First-principles data

| Formula | Space group | Functional | Result |
|---|---|---|---|
| monoclinic Sc5Ru | C2/m | r2SCAN | √⟨v_F²⟩ 1.99 10⁵ m/s; plasma frequency for light polarized along a 1.73 eV; ωp (E ∥ b) 2.16 eV; c-axis plasma frequency 1.90 eV |
| orthorhombic CoBe2 | Cmcm | r2SCAN | √⟨v_F²⟩ 5.01 10⁵ m/s |